{"formula": "TlCrIrO₆", "sg": "No. 149", "xc": "DFT-r2SCAN", "degree of spin polarisation at the Fermi energy [%]": 100}